SnSiO4 (P21/c) / PET-OMAD-S (machine-learned potential) / unit cell volume (12 atoms): 117.9 Å³
orthorhombic AuAsTe (Pca2$_1$) / r²SCAN+D4 / unit cell volume: 314.2 Å³ / number of formula units Z: 4 / volume per atom: 26.18 Å³
trigonal Zr$_3$Ta$_3$C$_4$ (P3m1) / PET-OMat-S (machine-learned potential) / unit cell volume (10 atoms): 146.2 Å³
Co3Si (Fm-3m) / DFT-r2SCAN / unit cell volume: 170.1 Å³ / number of atoms in the cell: 16